Computed values

At the SevenNet-l3i5 (machine-learned potential) level, Sb substituting for Ge (SbGe) (site 2 of 4) in SnSi2Ge3 in P-4m2, tetragonal (site fraction 1/12) shows a substitutional energy of 0.58 eV. According to r²SCAN, the (100) surface of BiMn7O12 in Im-3 (ending in half a plane of O over BiMn3O4) has a work function φ of 4.56 eV. According to PBEsol, NbMo in Cmmm, orthorhombic has a K_0 of 232 GPa. At the r²SCAN level, BeThN2 in Cmcm shows an electron occupation of the 6d subshell per thorium atom of 1.6, a band center ε_6d − E_VBM of occupied Th states of -3.37 eV, an electron occupation of the 5f subshell per thorium atom of 0.6, a band center ε_5f − E_VBM of occupied Th states of -2.26 eV, an electron occupation of the 2p subshell per nitrogen atom of 4.0 and a band center ε_2p − E_VBM of occupied N states of -2.84 eV. At the r²SCAN level, BaPd2Sn2 in P21/m, monoclinic shows an electron occupation of the 5p subshell per barium atom of 6.0, an occupied Ba 5p band center relative to the Fermi level of -13.49 eV, an electron occupation of the 4d subshell per palladium atom of 9.4, an occupied Pd 4d band center relative to the Fermi level of -3.12 eV, an electron occupation of the 5s subshell per tin atom of 1.5 and an occupied Sn 5s band center relative to the Fermi level of -7.30 eV. At the r²SCAN level, ordered In0.8Ga0.2As in R-3m, rhombohedral (remark: doubtful) shows a near-Fermi-level density of states (DOS, window half-width ≈ 0.2 eV) of 0.488 states/eV per atom. According to r²SCAN, NaLiSc2F8 in Cmmm has a density of states effective mass for electrons of 5.9 mₑ, an effective density of states for electrons at T = 300 K of 3.6e+20 per cm³, a ΔE to next CB of 0.41 eV, a hole effective mass m_p* of 5.8 mₑ, a m_dh* of 5.8 mₑ and an effective DOS N_v (T = 300 K) of 3.5e+20 per cm³. At the WC level, MgY3O in Pm-3m, cubic shows a theoretical band-gap energy of 0.00 eV. At the PBEsol+DMFT level, Ti2SiWC4 in P3m1, trigonal shows a maximum dynamically screened moment of a d shell in the paramagnetic state of 0.106 μ_B, a maximum short-time (τ = 0) d-shell moment of 1.488 μ_B and a QP mass enhancement of 1.056. According to r²SCAN, the (100) face of ordered inverse spinel MgGa2O4 in P4122, tetragonal (terminated by half a plane of Ga2O4, with MgGa3O4 beneath, from the bulk band edges) has a VBM depth below vacuum of 7.96 eV. According to r2SCAN+U+rVV10, Tl3FeCl6 in Cmc21 has an electron occupation of the 6s subshell per thallium atom of 1.9, a band center ε_6s − E_VBM of occupied Tl states of -2.90 eV, an electron occupation of the 6p subshell per thallium atom of 0.8, an electron occupation of the 3d subshell per iron atom of 5.8, a band center ε_3d − E_VBM of occupied Fe states of -6.24 eV and an electron occupation of the 3p subshell per chlorine atom of 5.5. According to HSE06, CaMnSnBr6 in P-31c, trigonal has a largest sphere-integrated Mn moment magnitude of 4.56 μ_B.